Simulation summary

We ran r²SCAN on tetragonal Al5RhZr (P4/mmm, no. 123) and found that its shear modulus is 78.7 GPa, its Young's modulus is 195 GPa, its Poisson ratio is 0.24, its density is 4.64 g/cm³, its hydrostatic bulk modulus is 123 GPa and its universal anisotropy index is 0.11.
We ran HSE06 on H at an interstitial site in orthorhombic Ba4MgN6Si2 (Fddd, no. 70) and found that its transition level above valence band (+1/-1) is 1.48 eV and its transition level below conduction band (+1/-1) is 1.07 eV.
When tetragonal Ta3Te2 (I4/mmm, no. 139) is calculated with Eliashberg theory (on r2SCAN's linear response, with PBEsol's spin-orbit correction), the Sommerfeld coefficient γ in r2SCAN, with any correction for spin-orbit coupling is 9.43 mJ/(mol K²), the superconducting temperature by anisotropic Eliashberg theory in r2SCAN, with any correction for spin-orbit coupling is 1.8 K, the electron-phonon coupling λ is 0.55, the superconducting temperature by isotropic Eliashberg theory is 1.4 K, the London penetration depth without defects in r2SCAN, with any correction for spin-orbit coupling is 63 nm and the coherence length without defects in r2SCAN, with any correction for spin-orbit coupling is 319 nm.
When orthorhombic ordered Hg0.5Cd0.5S (Pna2_1, no. 33) (absolute temperature 300 K) is calculated with r2SCAN+rVV10, the lattice thermal conductivity within one 100 nm grain (a) is 0.56 W/(m K), the lattice thermal conductivity within one 100 nm grain (b) is 0.59 W/(m K) and the lattice thermal conductivity within one 100 nm grain (c) is 0.65 W/(m K).